Boltzmann equation in PET-MAD, on a structure that the potential relaxed and DFT didn't gives monoclinic KBa3Sn5SbO16 in #11 (temperature: 300) a directionally averaged lattice contribution to the thermal conductivity at 300 K (MLFF + BTE) of 3.56 W/(m·K), a mean phonon thermal conductivity κph at 300 K for isotopically pure material (Boltzmann transport, machine-learned force field) of 3.60 W/(m·K), a mean frequency-normalised phonon linewidth at 300 K from MLIP-based Boltzmann transport of 1.91 %, a proportion of heat-carrying phonon scattering due to 4-phonon interactions at 300 K (Peierls-Boltzmann equation, machine-learning force field) of 4.0 % and a thermal-conductivity-weighted median phonon mean free path at 300 K from the BTE with a machine-learning interatomic potential of 36.0 nm. Boltzmann equation in PET-OMat, on a structure that the potential relaxed and DFT didn't predicts that NiGeO3 in R-3 (temperature: 300) has a directionally averaged lattice contribution to the thermal conductivity at 300 K (MLFF + BTE) of 12.46 W/(m·K), a highest principal lattice thermal conductivity at 300 K from the Peierls–Boltzmann equation with a machine-learned force field of 13.27 W/(m·K), a κL along the lowest-κ direction at 300 K (MLIP, BTE) of 10.83 W/(m·K), a κL,max/κL,min at 300 K (MLIP, BTE) of 1.23, a mean phonon thermal conductivity κph at 300 K for isotopically pure material (Boltzmann transport, machine-learned force field) of 12.68 W/(m·K) and a mean frequency-normalised phonon linewidth at 300 K from MLIP-based Boltzmann transport of 1.77 %. Boltzmann equation in PET-MAD, on a structure that the potential relaxed and DFT didn't predicts that cubic Rb3NaCaW3O12 in #206 (temperature: 300) has a directionally averaged lattice contribution to the thermal conductivity at 300 K (MLFF + BTE) of 0.89 W/(m·K), a highest principal lattice thermal conductivity at 300 K from the Peierls–Boltzmann equation with a machine-learned force field of 0.89 W/(m·K), a κL along the lowest-κ direction at 300 K (MLIP, BTE) of 0.89 W/(m·K), a κL,max/κL,min at 300 K (MLIP, BTE) of 1.00, a mean phonon thermal conductivity κph at 300 K for isotopically pure material (Boltzmann transport, machine-learned force field) of 0.89 W/(m·K) and a mean frequency-normalised phonon linewidth at 300 K from MLIP-based Boltzmann transport of 4.60 %. Boltzmann equation in PET-MAD, on a structure that the potential relaxed and DFT didn't gives Y2O3 in R-3c (temperature: 300) a directionally averaged lattice contribution to the thermal conductivity at 300 K (MLFF + BTE) of 13.83 W/(m·K), a highest principal lattice thermal conductivity at 300 K from the Peierls–Boltzmann equation with a machine-learned force field of 13.90 W/(m·K), a κL along the lowest-κ direction at 300 K (MLIP, BTE) of 13.69 W/(m·K), a κL,max/κL,min at 300 K (MLIP, BTE) of 1.01, a mean phonon thermal conductivity κph at 300 K for isotopically pure material (Boltzmann transport, machine-learned force field) of 13.83 W/(m·K) and a mean frequency-normalised phonon linewidth at 300 K from MLIP-based Boltzmann transport of 1.58 %. In experiments on Y2O3 (Ia-3), the thermal conductivity is 14 W/(m K) (293 K). Boltzmann equation in PET-MAD, on a structure that the potential relaxed and DFT didn't predicts that rhombohedral ordered Ga0.5Al0.5As in #160 (temperature: 300) has a directionally averaged lattice contribution to the thermal conductivity at 300 K (MLFF + BTE) of 40.15 W/(m·K), a highest principal lattice thermal conductivity at 300 K from the Peierls–Boltzmann equation with a machine-learned force field of 42.65 W/(m·K), a κL along the lowest-κ direction at 300 K (MLIP, BTE) of 35.16 W/(m·K), a κL,max/κL,min at 300 K (MLIP, BTE) of 1.21, a mean phonon thermal conductivity κph at 300 K for isotopically pure material (Boltzmann transport, machine-learned force field) of 40.86 W/(m·K) and a mean frequency-normalised phonon linewidth at 300 K from MLIP-based Boltzmann transport of 0.36 %. When Ga0.5Al0.5As (alloy, F-43m) is measured, the thermal conductivity is 11 W/(m K) (alloy). Boltzmann equation in PET-OMat, on a structure that the potential relaxed and DFT didn't predicts that rhombohedral FeCrO3 in #161 (temperature: 300) (remark: without scattering by spins) has a directionally averaged lattice contribution to the thermal conductivity at 300 K (MLFF + BTE) of 19.84 W/(m·K), a highest principal lattice thermal conductivity at 300 K from the Peierls–Boltzmann equation with a machine-learned force field of 20.95 W/(m·K), a κL along the lowest-κ direction at 300 K (MLIP, BTE) of 19.28 W/(m·K), a κL,max/κL,min at 300 K (MLIP, BTE) of 1.09, a mean phonon thermal conductivity κph at 300 K for isotopically pure material (Boltzmann transport, machine-learned force field) of 19.95 W/(m·K) and a lattice contribution to the a-axis thermal conductivity at 300 K (MLFF + BTE) of 19.28 W/(m·K). Boltzmann equation in PET-OMat, on a structure that the potential relaxed and DFT didn't predicts that Gd2Sn2O7 in Fd-3m (temperature: 300) has a directionally averaged lattice contribution to the thermal conductivity at 300 K (MLFF + BTE) of 3.04 W/(m·K), a highest principal lattice thermal conductivity at 300 K from the Peierls–Boltzmann equation with a machine-learned force field of 3.04 W/(m·K), a κL along the lowest-κ direction at 300 K (MLIP, BTE) of 3.04 W/(m·K), a κL,max/κL,min at 300 K (MLIP, BTE) of 1.00, a mean phonon thermal conductivity κph at 300 K for isotopically pure material (Boltzmann transport, machine-learned force field) of 3.06 W/(m·K) and a mean frequency-normalised phonon linewidth at 300 K from MLIP-based Boltzmann transport of 4.01 %. Boltzmann equation in PET-MAD, on a structure that the potential relaxed and DFT didn't predicts that monoclinic Ca2LaTaO6 in #4 (temperature: 300) has a directionally averaged lattice contribution to the thermal conductivity at 300 K (MLFF + BTE) of 1.71 W/(m·K), a highest principal lattice thermal conductivity at 300 K from the Peierls–Boltzmann equation with a machine-learned force field of 1.90 W/(m·K), a κL along the lowest-κ direction at 300 K (MLIP, BTE) of 1.57 W/(m·K), a κL,max/κL,min at 300 K (MLIP, BTE) of 1.21, a mean phonon thermal conductivity κph at 300 K for isotopically pure material (Boltzmann transport, machine-learned force field) of 1.71 W/(m·K) and a coherence fraction κC/κL at 300 K (MLIP, BTE) of 35.02 %.